LiSr₂InB₄O₁₀ (P2₁/c)
functional: r2SCAN meta-GGA
hole mass (along b): 7.7 m_e
hole mass (along c): 36 m_e

LiCr2TaO6 (R3)
functional: r2SCAN+U
hole mass (in the ab plane): 15 m_e
hole mass (along c): 30 m_e

La₂(C₄O₄)(SO₄)₂·4H₂O (P2₁/c)
functional: r2SCAN+rVV10
hole mass (at 18° from a): 8.4 m_e
hole mass (at 18° from the normal to the ab plane): 16 m_e
hole mass (along b): 17 m_e

ErLuAg₂O₄ (erbium lutetium silver oxide) (P3̄m1)
functional: r2SCAN meta-GGA
hole mass (in the ab plane): 1.8 m_e
hole mass (along c): 7.4 m_e

C₃H₅Cl₃MnN₂ (C2/c)
functional: r2SCAN+rVV10
hole mass (along b): 4.0 m_e
hole mass (along a): 16 m_e

K2Cu2HgBr6 (C2/m)
functional: r2SCAN+rVV10
hole mass (along b): 0.71 m_e
hole mass (at 14° from [10−1]): 2.1 m_e
hole mass (at 22° from [101]): 9.2 m_e

CsLiCdP₂O₇ (Pmc2₁)
functional: r2SCAN meta-GGA
hole mass (along c): 5.7 m_e
hole mass (along b): 14 m_e

Zn3(PO4)2·H2O (P21/c)
functional: r2SCAN meta-GGA
hole mass (along b): 6.1 m_e
hole mass (at 9° from a): 24 m_e
hole mass (at 9° from the normal to the ab plane): 33 m_e

Sr₂SnF₈ (strontium tin fluoride) (C2/m)
functional: r2SCAN meta-GGA
hole mass (along c): 1.0 m_e

Ba₃LaAl₂O₈ (barium lanthanum aluminum oxide) (P2/c)
functional: r2SCAN meta-GGA
hole mass (at 7° from [10−1]): 6.2 m_e
hole mass (at 25° from [101]): 10 m_e
hole mass (along b): 22 m_e

ScCrNbO₆ (scandium chromium niobium oxide) (P3̄1c)
functional: r2SCAN+U
hole mass (in the ab plane): 11 m_e
hole mass (along c): 5.4 m_e

Cs₃OBr (P6₃/mmc)
functional: r2SCAN+rVV10
hole mass (in the ab plane): 11 m_e
hole mass (along c): 12 m_e

argentous fluoride (AgF) (P6̄m2)
functional: r2SCAN meta-GGA
hole mass (in the ab plane): 4.9 m_e
hole mass (along c): 1.5 m_e

ScSe₂ (scandium selenide) (C2/m)
functional: r2SCAN meta-GGA
hole mass (at 5° from [10−1]): 0.50 m_e
hole mass (along b): 1.3 m_e
hole mass (at 7° from [101]): 2.1 m_e

Ra₂CoF₆ (radium cobalt fluoride) (I4/mmm)
functional: r2SCAN+U
hole mass (in the ab plane): 25 m_e

K₃TlAc₂O₆ (potassium thallium actinium oxide) (C2/m)
functional: r2SCAN meta-GGA
hole mass (along b): 2.9 m_e
hole mass (at 2° from a): 3.0 m_e
hole mass (at 2° from the normal to the ab plane): 12 m_e

K₂BaCdBr₆ (potassium barium cadmium bromide) (R3)
functional: r2SCAN+rVV10
hole mass (in the ab plane): 10 m_e
hole mass (along c): 5.6 m_e

CdIr2O6 (P-31m)
functional: r2SCAN meta-GGA
hole mass (in the ab plane): 1.7 m_e
hole mass (along c): 4.5 m_e

Li₄InTaO₆ (lithium indium tantalum oxide) (C2)
functional: r2SCAN meta-GGA
hole mass (at 14° from the normal to the ab plane): 1.9 m_e
hole mass (along b): 2.5 m_e
hole mass (at 14° from a): 3.2 m_e

Ba₄N₂ClF (R3̄m)
functional: r2SCAN+rVV10
hole mass (in the ab plane): 2.8 m_e
hole mass (along c): 17 m_e

Am3O4Br (Cmcm)
functional: r2SCAN meta-GGA
hole mass (along a): 5.1 m_e
hole mass (along b): 24 m_e

Ca₃SnI₂ (calcium tin iodide) (Immm)
functional: r2SCAN+rVV10
hole mass (along a): 0.18 m_e
hole mass (along b): 1.2 m_e
hole mass (along c): 2.0 m_e

C₁₉H₁₁N₃ (P1̄)
functional: r2SCAN+rVV10
hole mass (at 9° from a): 2.2 m_e
hole mass (at 19° from [011]): 6.3 m_e
hole mass (at 11° from [01−1]): 30 m_e

CaYV₂O₆ (calcium yttrium vanadium oxide) (Pc)
functional: r2SCAN+U
hole mass (along b): 2.9 m_e
hole mass (along a): 7.3 m_e

Mg₂CrNb₂O₈ (magnesium chromium niobium oxide) (C2/c)
functional: r2SCAN+U
hole mass (along b): 8.7 m_e
hole mass (at 24° from [10−1]): 16 m_e

Ca3FeAlHf2SiO12 (I-42d)
functional: r2SCAN+U
hole mass (along c): 3.0 m_e

K₂SiO₂(NH₂)₂ (P2₁/c)
functional: r2SCAN meta-GGA
hole mass (at 11° from [101]): 12 m_e
hole mass (along b): 17 m_e
hole mass (at 4° from [10−1]): 23 m_e

scandium thiophosphate (ScPS₄) (P2₁/c)
functional: r2SCAN+rVV10
hole mass (along b): 1.1 m_e
hole mass (at 13° from c): 1.2 m_e
hole mass (at 13° from the normal to the bc plane): 7.2 m_e

MgBeO2 (Pna21)
functional: r2SCAN meta-GGA
hole mass (along c): 0.66 m_e
hole mass (along b): 3.8 m_e
hole mass (along a): 6.1 m_e

Tl₃Mn₂Br₃Cl₄ (Immm)
functional: r2SCAN+U+rVV10
hole mass (along c): 1.1 m_e
hole mass (along b): 4.4 m_e
hole mass (along a): 10 m_e

rubidium strontium orthophosphate (RbSrPO₄) (Pnma)
functional: r2SCAN meta-GGA
hole mass (along b): 3.1 m_e
hole mass (along a): 4.9 m_e
hole mass (along c): 5.5 m_e

K₂UCl₈ (potassium uranium chloride) (C2/m)
functional: r2SCAN+rVV10
hole mass (along b): 16 m_e
hole mass (at 13° from a): 21 m_e
hole mass (at 13° from the normal to the ab plane): 26 m_e